We ran r²SCAN+U on MnSiO3 (space group P2_1/c) and found that its rms displacement along one axis at 298 K (Mn) is 0.089 Å, its rms displacement along one axis at 298 K (Si) is 0.070 Å and its rms displacement along one axis at 298 K (O) is 0.091 Å.
We ran DFT (r2SCAN) on NiFeTi2Sb2 (space group R3m) and found that its rms displacement along one axis at 298 K (Ti) is 0.067 Å, its rms displacement along one axis at 298 K (Fe) is 0.060 Å, its rms displacement along one axis at 298 K (Ni) is 0.067 Å and its rms displacement along one axis at 298 K (Sb) is 0.062 Å.
When CdBaAs2O7 (space group P-1) is calculated with DFT (r2SCAN), the rms displacement along one axis at 298 K (Ba) is 0.100 Å, the rms displacement along one axis at 298 K (Cd) is 0.105 Å, the rms displacement along one axis at 298 K (As) is 0.084 Å and the rms displacement along one axis at 298 K (O) is 0.109 Å.
We ran r²SCAN+rVV10 on AlYC (space group Cmcm) and found that its rms displacement along one axis at 298 K (Y) is 0.064 Å, its rms displacement along one axis at 298 K (Al) is 0.074 Å and its rms displacement along one axis at 298 K (C) is 0.071 Å.
When GaCuTeS (space group Cc) is calculated with DFT (r2SCAN), the rms displacement along one axis at 298 K (Cu) is 0.121 Å, the rms displacement along one axis at 298 K (Ga) is 0.098 Å, the rms displacement along one axis at 298 K (Te) is 0.093 Å and the rms displacement along one axis at 298 K (S) is 0.093 Å.
We ran DFT (r2SCAN) on Ta2Zn4O9 (space group P-3c1) and found that its rms displacement along one axis at 298 K (Zn) is 0.088 Å, its rms displacement along one axis at 298 K (Ta) is 0.064 Å and its rms displacement along one axis at 298 K (O) is 0.082 Å.
When kesterite SnZnCu2S4 is calculated with DFT (r2SCAN), the rms displacement along one axis at 298 K (Cu) is 0.124 Å, the rms displacement along one axis at 298 K (Zn) is 0.107 Å, the rms displacement along one axis at 298 K (Sn) is 0.091 Å and the rms displacement along one axis at 298 K (S) is 0.094 Å.
When rhombohedral perovskite AlBiO3 is calculated with DFT (r2SCAN), the rms displacement along one axis at 298 K (Bi) is 0.080 Å, the rms displacement along one axis at 298 K (Al) is 0.066 Å and the rms displacement along one axis at 298 K (O) is 0.079 Å.
When NbTi3N4 (space group Pm-3m) is calculated with DFT (r2SCAN), the rms displacement along one axis at 298 K (Ti) is 0.064 Å, the rms displacement along one axis at 298 K (Nb) is 0.059 Å and the rms displacement along one axis at 298 K (N) is 0.059 Å.
When OsSm2LiO6 (space group P2_1/c) is calculated with DFT (r2SCAN), the rms displacement along one axis at 298 K (Li) is 0.122 Å, the rms displacement along one axis at 298 K (Sm) is 0.072 Å, the rms displacement along one axis at 298 K (Os) is 0.058 Å and the rms displacement along one axis at 298 K (O) is 0.081 Å.
When ScCu3O6 (space group Cmmm) is calculated with DFT (r2SCAN), the rms displacement along one axis at 298 K (Cu) is 0.060 Å, the rms displacement along one axis at 298 K (Sc) is 0.097 Å and the rms displacement along one axis at 298 K (O) is 0.072 Å.
We ran DFT (r2SCAN) on CuAl2-type NiTa2 (space group I4/mcm) and found that its rms displacement along one axis at 298 K (Ta) is 0.063 Å and its rms displacement along one axis at 298 K (Ni) is 0.060 Å.
When BaSm2S4 (space group Pnma) is calculated with r²SCAN+rVV10, the rms displacement along one axis at 298 K (Ba) is 0.095 Å, the rms displacement along one axis at 298 K (Sm) is 0.088 Å and the rms displacement along one axis at 298 K (S) is 0.094 Å.
We ran DFT (r2SCAN) on orthorhombic MoGe2 and found that its rms displacement along one axis at 298 K (Mo) is 0.050 Å and its rms displacement along one axis at 298 K (Ge) is 0.062 Å.
We ran DFT (r2SCAN) on RbTlO2 (space group R-3m) and found that its rms displacement along one axis at 298 K (Rb) is 0.109 Å, its rms displacement along one axis at 298 K (Tl) is 0.081 Å and its rms displacement along one axis at 298 K (O) is 0.096 Å.
When La2MnVO6 (space group P21/c) is calculated with r²SCAN+U, the rms displacement along one axis at 298 K (La) is 0.082 Å, the rms displacement along one axis at 298 K (Mn) is 0.073 Å, the rms displacement along one axis at 298 K (V) is 0.068 Å and the rms displacement along one axis at 298 K (O) is 0.092 Å.
When ZrCaN2 (space group R-3m) is calculated with DFT (r2SCAN), the rms displacement along one axis at 298 K (Ca) is 0.065 Å, the rms displacement along one axis at 298 K (Zr) is 0.060 Å and the rms displacement along one axis at 298 K (N) is 0.066 Å.
When ZnCa2PN (space group P2_1/m) is calculated with DFT (r2SCAN), the rms displacement along one axis at 298 K (Ca) is 0.088 Å, the rms displacement along one axis at 298 K (Zn) is 0.089 Å, the rms displacement along one axis at 298 K (P) is 0.091 Å and the rms displacement along one axis at 298 K (N) is 0.086 Å.
We ran DFT (r2SCAN) on PtSrAs (space group P6_3/mmc) and found that its rms displacement along one axis at 298 K (Sr) is 0.099 Å, its rms displacement along one axis at 298 K (Pt) is 0.100 Å and its rms displacement along one axis at 298 K (As) is 0.110 Å.
When La2OS2 (space group Pnma) is calculated with DFT (r2SCAN), the rms displacement along one axis at 298 K (La) is 0.087 Å, the rms displacement along one axis at 298 K (O) is 0.089 Å and the rms displacement along one axis at 298 K (S) is 0.099 Å.
We ran DFT (r2SCAN) on LiAlSiO4·H2O (space group Pna21) and found that its rms displacement along one axis at 298 K (Li) is 0.115 Å, its rms displacement along one axis at 298 K (Al) is 0.074 Å, its rms displacement along one axis at 298 K (H) is 0.257 Å, its rms displacement along one axis at 298 K (Si) is 0.073 Å and its rms displacement along one axis at 298 K (O) is 0.113 Å.
When Ba3Al2N4 (space group Pnna) is calculated with DFT (r2SCAN), the rms displacement along one axis at 298 K (Ba) is 0.101 Å, the rms displacement along one axis at 298 K (Al) is 0.076 Å and the rms displacement along one axis at 298 K (N) is 0.098 Å.
We ran DFT (r2SCAN) on MgCO3 (space group P321) and found that its rms displacement along one axis at 298 K (Mg) is 0.078 Å, its rms displacement along one axis at 298 K (C) is 0.071 Å and its rms displacement along one axis at 298 K (O) is 0.084 Å.
We ran DFT (r2SCAN) on half-Heusler GaLiSi and found that its rms displacement along one axis at 298 K (Li) is 0.136 Å, its rms displacement along one axis at 298 K (Ga) is 0.088 Å and its rms displacement along one axis at 298 K (Si) is 0.081 Å.
We ran r²SCAN+U on CrAlGa2O6 (space group R3) and found that its rms displacement along one axis at 298 K (Ga) is 0.058 Å, its rms displacement along one axis at 298 K (Al) is 0.057 Å, its rms displacement along one axis at 298 K (Cr) is 0.051 Å and its rms displacement along one axis at 298 K (O) is 0.062 Å.
We ran DFT (r2SCAN) on green phase CuDy2BaO5 and found that its rms displacement along one axis at 298 K (Ba) is 0.084 Å, its rms displacement along one axis at 298 K (Dy) is 0.061 Å, its rms displacement along one axis at 298 K (Cu) is 0.067 Å and its rms displacement along one axis at 298 K (O) is 0.081 Å.
We ran r²SCAN+U on Ru4MnBa10O20 (space group I4/mmm) and found that its rms displacement along one axis at 298 K (Ba) is 0.078 Å, its rms displacement along one axis at 298 K (Mn) is 0.061 Å, its rms displacement along one axis at 298 K (Ru) is 0.056 Å and its rms displacement along one axis at 298 K (O) is 0.089 Å.
When Mo3S4 (space group P-1) is calculated with DFT (r2SCAN), the rms displacement along one axis at 298 K (Mo) is 0.059 Å and the rms displacement along one axis at 298 K (S) is 0.067 Å.
We ran DFT (r2SCAN) on YF3 (space group P-3c1) and found that its rms displacement along one axis at 298 K (Y) is 0.071 Å and its rms displacement along one axis at 298 K (F) is 0.102 Å.
We ran DFT (r2SCAN) on RhNa3Cl6 (space group P-31c) and found that its rms displacement along one axis at 298 K (Na) is 0.164 Å, its rms displacement along one axis at 298 K (Rh) is 0.122 Å and its rms displacement along one axis at 298 K (Cl) is 0.159 Å.